* hexagonal Ba3Ca3As4P2 (P-62m, hexagonal): r2SCAN+rVV10 bulk modulus K 45 GPa
* orthorhombic Y3AlGe2 (Pnma, orthorhombic): DFT (r2SCAN) n(Ge 4p) per atom summed over filled states 3.2, occupied Ge 4p band centre relative to E_F -2.60 eV
* rutile SnO2, indium-zinc pair (InSn–ZnSn): hybrid DFT (HSE06) triple acceptor level (3-/2-) above E_v 1.93 eV, triple acceptor level (3-/2-) below E_c 0.91 eV
* monoclinic SrB2O3(OH)2 (P21, monoclinic), nonmagnetic calculation: r2SCAN+rVV10 calculated band gap E_g 6.17 eV
* monoclinic Si17C18 (Cm, monoclinic): DFT (r2SCAN) magnetic moment 0.00 μB per atom
* monoclinic Sr4BiI5 (C2/m, monoclinic), iodine vacancy (VI), site multiplicity 4, Wyckoff letter i, coordinates 0.33, 0, 0.65: r2SCAN+rVV10 with HSE06 band edges zero-phonon transition energy for hole capture by the q = 0 defect 1.08 eV, E_rel (h⁺ capture at q = 0) 0.64 eV, mean phonon energy of the q → q + 1 hole-capture transition with q = 0 11 meV, lower bound on the Huang–Rhys factor S for hole capture in charge state 0 56.1, classical energy barrier for hole capture by multiphonon emission at charge 0 0.07 eV, luminescence band maximum for radiative capture of a hole by the defect with charge 0 0.44 eV
* monoclinic YSc2In3Te6 (C2/m, monoclinic): r2SCAN+rVV10 formation energy per atom -1.04 eV per atom
* Ni(001) on HfO2(210) (polar orthorhombic hafnia structure): r2SCAN+rVV10 interfacial separation 1.58 angstrom
* AgMg(110) on a rhombohedral oxyfluoride-structured yttrium oxyfluoride (0001) substrate: r2SCAN+rVV10 (remark: this method failed a lab check: a work of adhesion's change between two substrates) work of separation W_sep 0.51 J m-2, adhesion work (no more than twice the surface energy of the metal) 0.51 J m-2, θ_c 122 degrees
* BiSb2 (C2/m): r2SCAN+rVV10 average volume per atom 34.3 Å³/atom
* monoclinic Ba2CaMoO6 (C2/m, monoclinic): DFT (r2SCAN) principal component of the electric field gradient at the barium site -2.07 ×10²¹ V/m², η_Q(Ba) 0.68, abs(C_Q) for Ba 11.8 MHz, highest pure quadrupole resonance frequency of barium 6.35 MHz, principal component of the electric field gradient at the calcium site 0.25 ×10²¹ V/m², η_Q(Ca) 0.91
* orthorhombic V2Zn (Fmmm, orthorhombic): DFT (r2SCAN) optical reflectivity R at 450 nm 52 %, optical reflectivity R at 550 nm 52 %, optical reflectivity R at 633 nm 53 %, optical reflectivity R at 650 nm 53 %
* amorphous Al53Ba47 oxide: r2SCAN+rVV10 (remark: a learned potential made the glass) isochoric specific heat capacity from harmonic phonons at 100 K 0.204 J g⁻¹ K⁻¹, isochoric specific heat capacity from harmonic phonons at 150 K 0.282 J g⁻¹ K⁻¹, isochoric specific heat capacity from harmonic phonons at 200 K 0.343 J g⁻¹ K⁻¹, isochoric specific heat capacity from harmonic phonons at 250 K 0.390 J g⁻¹ K⁻¹, isochoric specific heat capacity from harmonic phonons at room temperature 0.426 J g⁻¹ K⁻¹, isochoric specific heat capacity from harmonic phonons at 400 K 0.474 J g⁻¹ K⁻¹
* tetragonal BaMn2Ge2 (103) surface (I4/mmm, tetragonal), outermost layer Mn, subsurface Ge: DFT (r2SCAN) isotropic surface stress f (tensile positive) 0.5 N/m
* rhombohedral Na8ZrSi6O18 (R-3m, rhombohedral): hybrid DFT (HSE06) calculated band gap E_g 6.29 eV
* rhombohedral MnTi2(PO4)3 (R-3c, rhombohedral): r2SCAN+U density of states effective mass for electrons 11 m₀, N_c at room temperature 9.7e+20 cm^-3, E(next same-spin CB) − E(lowest CB) 0.00 eV, energy separation to the opposite-spin conduction band minimum 1.25 eV, hole effective mass m_p* 4.4 m₀, m_dh* 4.6 m₀
* orthorhombic Ti5In3 (Cmmm, orthorhombic): PET-OMat-S (machine-learned potential) (remark: without LO-TO splitting) maximum zone-center phonon frequency (no LO-TO splitting) 242 cm^-1
* tetragonal PtSe (P42/m, tetragonal), temperature: 300: Boltzmann equation in PET-MAD, on a structure that the potential relaxed and DFT didn't ratio of coherences' conductivity κ_C to total lattice thermal conductivity at room temperature (Boltzmann equation, machine-learned force field) 0.48 %, proportion of heat-carrying phonon scattering due to 4-phonon interactions at room temperature (Peierls-Boltzmann equation, machine-learning force field) 7.8 %, thermal-conductivity-weighted median phonon mean free path at room temperature from the BTE with a machine-learning interatomic potential 218.3 nm, aa component of the lattice thermal conductivity tensor at room temperature (phonon Boltzmann equation, ML interatomic potential) 22.16 W/(m K), MLIP-based phonon thermal conductivity in the b direction at room temperature from Boltzmann transport theory 22.16 W/(m K), κ_L along c at room temperature (MLIP-BTE) 18.31 W/(m K)
* orthorhombic Mg4Te3S (Pmn21, orthorhombic), antisite tellurium on the sulfur sublattice (TeS), in the growth regime where the defect forms most readily: r2SCAN+rVV10 with HSE06 band edges formation energy (E_F = E_g/2) -0.05 eV
* rhombohedral Ca4RhAu2 (R-3m, rhombohedral): DFT (r2SCAN) Bader partial charge averaged over Ca sites 1.32 e, Bader partial charge averaged over Rh sites -1.52 e, Bader partial charge averaged over Au sites -1.87 e
* orthorhombic Rb2NaAlSb2 (Ibam, orthorhombic): r2SCAN+rVV10 energy spacing of the two uppermost valence bands 0.06 eV
* orthorhombic PbTe2 (Pnnm, orthorhombic): r2SCAN+rVV10 distance between nearest tellurium atoms 2.76 angstrom, nearest-neighbour Pb–Te distance 3.22 angstrom
* LiN3 (R-3m), (11-20) surface, 6.5 Å film: TM surface IP 6.05 eV
* monoclinic ZrTeSe4 (P2/m, monoclinic), freestanding sheet, 1-layer: DFT (r2SCAN) surface IP 5.81 eV
* rhombohedral LaNi3 (R-3m, rhombohedral): DFT (r2SCAN) absorption cross section per unit volume of a small sphere in water from 400 to 700 nm 17 μm²/μm³, absorption cross section per unit volume of a small sphere in water from 700 to 1350 nm 4.8 μm²/μm³
* Na2CuSiS2Se2 (Fmm2): DFT-PBEsol wavenumber of the lowest-lying optical phonon at the Brillouin zone centre (negative if imaginary) 71.59 cm^-1
* monoclinic Ti2CoRhCu2 (C2/m, monoclinic), 2/2 SL: DFT (r2SCAN) average volume per atom 13.1 Å³/atom
* Ca4MgAu (F-43m): DFT (r2SCAN) shear modulus 11.2 GPa, Young's modulus 29.7 GPa, negative ratio of transverse to axial strain 0.33, ρ_calc 3.24 g cm⁻³, bulk modulus 29.3 GPa, universal anisotropy 0.03
* cubic Ca3SiO (Pm-3m, cubic): DFT (r2SCAN) E_above_hull 0.0 meV per atom, E_coh per atom 4.39 eV per atom, ρ_calc 2.64 g cm⁻³
* tetragonal LaMgZnIn2 (I-4m2, tetragonal): DFT (r2SCAN) (remark: metallic, and in good metals electrons carry most of the heat) Wiedemann–Franz estimate of the electron thermal conductivity in PBEsol at room temperature 29 W/(m K), K/μ 1.67, longitudinal wave velocity 4.10 km s⁻¹, transverse speed of sound 2.37 km s⁻¹, Debye velocity 2.63 km s⁻¹, θ_Debye 269 K, glass limit of κ_lat 0.58 W/(m K)
* monoclinic MnCrF5 (C2/c, monoclinic): r2SCAN+U (remark: the magnetic order is undecided) magnetic moment 1.14 μB per atom
* cubic Al8SbAs7 (F-43m, cubic), valence-band holes: HSE06 + spin-orbit coupling highest power factor normalised by the relaxation time at room temperature 6.3 ×10¹⁰ W/(m K² s), highest power factor normalised by the relaxation time at 600 K 22 ×10¹⁰ W/(m K² s), highest power factor normalised by the relaxation time at 900 K 39 ×10¹⁰ W/(m K² s)